Simulation summary

r2SCAN with HSE06 band edges run on delafossite copper aluminum oxide [R3̄m], O vacancy, under the most favorable growth conditions for the defect (remark: further charges may be stable) finished: formation energy at the VBM for charge state +2 = 2.73 eV, formation energy at the VBM for charge state +1 = 3.23 eV, formation energy at the VBM for charge state 0 = 4.33 eV
vdW-DF-cx run on Fe2MnPd [Fm-3m], at 5 GPa finished: net magnetic moment μ = 1.89 μB/atom
r2SCAN+rVV10 with HSE06 band edges run on Fm-3m ScB12(110) on P-4m2 InGaAs2(100) [zincblende (110)] (remark: this method failed a lab check: a barrier's change between two metals on one substrate) finished: Schottky barrier height for electrons = -0.144 eV, Schottky barrier height for holes = 0.703 eV
DFT-r2SCAN run on VMnCoPt [Pmmm] (remark: doubtful) finished: minimum optical phonon frequency ω_min at the Γ point (imaginary modes negative) = 145.2 cm⁻¹